Computed values

rev-vdW-DF2 gives SnGe (Imm2) a unit cell volume of 487.7 Å³ and a number of atoms in the cell of 16.
PET-MAD-S 1.6+D3(BJ) (machine-learned potential) predicts that Cu₂SiO₃ (Cmc2₁) has a unit cell volume of 298.7 Å³, a number of formula units Z of 4 and a volume per atom of 12.45 Å³.
LDA predicts that Ag2NiSn (Fm-3m) has a unit cell volume of 254.3 Å³ and a number of atoms in the cell of 16.
MACE-MPA-0 (machine-learned potential) gives Ag2PdO2 (C2/m) a unit cell volume (10 atoms) of 141.8 Å³ and a volume per atom of 14.18 Å³.
MACE-MPA-0 (machine-learned potential) gives Ga₂AlP₃ (C222₁) a unit cell volume of 500.5 Å³ and a number of formula units Z of 4.
r2SCAN+rVV10 predicts that Rb₅CoSe₄ (Cmc2₁) has a unit cell volume (40 atoms) of 1513 Å³ and a volume per atom of 37.83 Å³.
r²SCAN predicts that YNiP (P6₃/mmc) has a unit cell volume (6 atoms) of 100.9 Å³.
PBEsol gives NaCl-type BaTe a unit cell volume (Z = 4) of 334.9 Å³.
vdW-DF predicts that CaPdCuZn (R3m) has a unit cell volume (hexagonal axes, 12 atoms) of 247.6 Å³.
PBEsol predicts that CuSnF₆ (P1̄) has a unit cell volume of 108.7 Å³, a number of atoms in the cell of 8 and a volume per atom of 13.59 Å³.
PBEsol predicts that BaSrAl₄O₈ (P3̄1m) has a unit cell volume of 189.4 Å³ and a number of formula units Z of 1.
SCAN gives Ca2BiI (P3m1) a unit cell volume of 159.7 Å³, a number of atoms in the cell of 4 and a volume per atom of 39.92 Å³.
r²SCAN gives Zr₂NbCo₂ (Immm) a unit cell volume (10 atoms) of 168.4 Å³.
PET-OMat-S (machine-learned potential) gives TaWCo₄ (Cmmm) a unit cell volume of 153.8 Å³, a number of atoms in the cell of 12 and a volume per atom of 12.82 Å³.
PBEsol gives LiHfIrSn (F4̄3m) a unit cell volume of 261.9 Å³ and a number of formula units Z of 4.
EAM (force field) predicts that Ni₂Ag₃ (C2/m) has a unit cell volume of 150.9 Å³ and a number of formula units Z of 2.